Simulation summary

C₈O₄Te₂ (space group Pca2₁, #29) by rVV10 (remark: without LO-TO splitting) -> highest optical phonon frequency at Γ 1748 cm-1
amorphous Al57Sr43 oxide by r2SCAN+rVV10 (remark: a learned potential made the glass) -> mass density ρ_m 3.67 g/cc
C₁₂H₁₁N₃OS (space group P1̄, #2) by r2SCAN+rVV10 -> Pugh's ratio B/G 2.14, longitudinal speed of sound 3.91 km/s, transverse elastic wave velocity v_t 2.10 km/s, v_m 2.34 km/s, Debye characteristic temperature 330 K, κ_min 1.0 W m-1 K-1
Cd₄TeSe₃ (space group Pmm2, #25), electron transport by r2SCAN + spin-orbit coupling -> thermoelectric power (TEP) at 600 K with doping of 1e+18 per cubic centimetre -287 μV/K, thermoelectric power (TEP) at 600 K with doping of 1e+19 per cubic centimetre -122 μV/K
FeCuSb₂ (space group P3̄m1, #164), 121Sb Mössbauer spectroscopy by r²SCAN -> δ_IS (Sb, rel. to InSb) -0.52 mm/s, Sb quadrupole interaction eQV_zz -4.61 mm/s, EFG V_zz (Sb) 10.5 ×10²¹ V/m², EFG asymmetry (Sb) 0.26
face-centered cubic Au(110)/monoclinic InGa₃N₄(010) [wurtzite (11-20)] by r2SCAN+rVV10 with HSE06 band edges (remark: this method failed a lab check: a barrier's change between two metals on one substrate) -> φ_Bn 0.618 eV, φ_Bp 1.57 eV
Cd₄ZnO₅ (space group I4, #79), electron transport by r2SCAN + spin-orbit coupling (remark: The undoped crystal's own electrons and holes change the coefficient by 10 μV/K or more up to 10¹⁸ per cm³ at 300 K, up to 10¹⁹ at 600 K and up to 10¹⁹ at 900 K, and the second set's often at heavier doping and lower temperature too. Those values hang on the gap, and on giving electrons and holes the same relaxation time. r2SCAN usually makes a gap too narrow. HSE06 gives these bands a gap of 1.05 eV) -> thermoelectric power (TEP) at 900 K with doping of 1e+18 per cubic centimetre -66 μV/K, thermoelectric power (TEP) at 900 K with doping of 1e+19 per cubic centimetre -81 μV/K, thermoelectric power (TEP) at 900 K with doping of 1e+20 per cubic centimetre -72 μV/K
LaZnAs₂ (space group P4/nmm, #129) by r²SCAN -> Bader partial charge averaged over La sites 1.54 e, Bader partial charge averaged over Zn sites 0.42 e, Bader partial charge averaged over As sites -0.98 e
hexagonal MnCoSi by r²SCAN -> distance between the nearest cobalt and silicon atoms 2.27 Å, nearest-neighbour spacing d(Mn–Mn) 2.60 Å
Cc Cu2SnS3(010) on P21/c Ca3WO6(010) by r2SCAN+rVV10 -> work of separation W_sep 1.17 J m⁻², shortest interfacial contact distance 1.98 Å, interfacial dipole energy 1.45 eV
Ca₄AuBiO (space group I4mm, #107) by r2SCAN+rVV10 -> absorption cross section per unit volume of a small sphere in water from 400 to 700 nm 12 μm²/μm³, absorption cross section per unit volume of a small sphere in water from 700 to 1350 nm 15 μm²/μm³
AgCuIn (space group P6̄m2, #187), at 9 gigapascals by LDA -> calculated band gap 0.00 eV
Cu₂CoFe₃(PO₄)₆ (space group R3, #146) by r2SCAN+U -> m_e* (DOS) 7.9 m₀, effective density of states for electrons at T = 300 K 5.5e+20 per cm³, energy distance to the next-lowest conduction band with the same spin orientation 0.00 eV, opposite-spin CB edge relative to the overall CB minimum 0.04 eV, effective mass of holes 3.0 m₀, hole DOS effective mass 4.3 m₀
ScTiRu2 (space group P4/mmm) by GGA-PBEsol -> modulus of elasticity in shear 87 GPa, modulus of elasticity in tension 226 GPa
La₃Sb₂P (space group Fddd, #70) by r2SCAN+rVV10 -> electronic DOS at the Fermi energy 0.069 per eV per atom
EuAuIn4 (space group Cmcm) by r²SCAN -> C11 93.5 GPa, C12 32.0 GPa, C13 50.7 GPa, C22 105 GPa, C23 32.4 GPa, C33 77.6 GPa